Calculated properties

* Ga1 Pd1 Ru1 Sc1 (F-43m, #216): DFT-r2SCAN real dielectric function ε1(633 nm) 1.3, ε″(633 nm) 16
* Au4 In1 Sc3 (P4/mmm, #123): DFT-r2SCAN real dielectric function ε1(633 nm) -2.3, ε″(633 nm) 11
* B2 Ca3 Pt9 Si1 (P-3m1, #164): DFT-r2SCAN real dielectric function ε1(633 nm) 3.9, ε″(633 nm) 26
* BaInSn4 (F-43m): DFT-r2SCAN real dielectric function ε1(633 nm) -21, ε″(633 nm) 23
* Pt5Cu4Zn (P4/mmm): DFT-r2SCAN real dielectric function ε1(633 nm) -9.3, ε″(633 nm) 15
* Al3 Nb3 Ti2 (Pmmm, #47): DFT-r2SCAN real dielectric function ε1(633 nm) -3.2, ε″(633 nm) 21
* Ca1 Os1 Si1 (P4/nmm, #129): DFT-r2SCAN real dielectric function ε1(633 nm) -0.67, ε″(633 nm) 8.5
* TiNiPt2 (P4/mmm): DFT-r2SCAN real dielectric function ε1(633 nm) 12, ε″(633 nm) 45
* Ir2CuSn (Fm-3m): DFT-r2SCAN real dielectric function ε1(633 nm) -1.0, ε″(633 nm) 19
* Ga5 Ir2 (C2/c, #15): DFT-r2SCAN real dielectric function ε1(633 nm) 11, ε″(633 nm) 23
* MnCo3C (Pm-3m): DFT-r2SCAN real dielectric function ε1(633 nm) 11, ε″(633 nm) 23
* Ba1 Ca2 Cu1 La1 (P4/mmm, #123): DFT-r2SCAN real dielectric function ε1(633 nm) -8.1, ε″(633 nm) 12